Simulation summary

With PBE0, we obtain for wurtzite MnO [P63mc, No. 186] a magnetic moment of 0.00 μB/atom.
Calculations on rhombohedral NiPt [R-3m, No. 166] (uniaxially strained by +1.2% along [0001]) with LDA yield a magnetic moment of 0.45 μB/atom. Measurements on unstrained NiPt (disordered, Fm-3m) find a saturation moment per atom of 0.25 μB (disordered, vibrating sample magnetometer).
With PBE, we obtain for trigonal Zr2SbI2 [P-3m1, No. 164] a magnetic moment of 0.00 μB/atom.
With r2SCAN, we obtain for orthorhombic GdPt3Cd4 [Immm, No. 71] (remark: the magnetic order is undecided) a magnetic moment of 0.91 μB/atom.